Calculated properties

CuScTe2 in R3m
functional: r2SCAN+rVV10
mean phonon frequency: 133 cm-1
Debye temperature of the mean phonon frequency: 255 K
widest phonon gap: 0 cm-1
zero point energy: 24.7 meV/atom
isochoric specific heat at 298 K: 0.264 J/(g K)

stannite SnZnAg₂Te₄
functional: r2SCAN+rVV10
mean phonon frequency (Ag): 83 cm-1
mean phonon frequency (Zn): 129 cm-1
mean phonon frequency (Sn): 126 cm-1
mean phonon frequency (Te): 108 cm-1